First-principles data

## scandium telluride (ScTe5) (space group Cm, No. 8)
r2SCAN+rVV10 results
states at Fermi level with spin-orbit coupling: 0.25 per eV per atom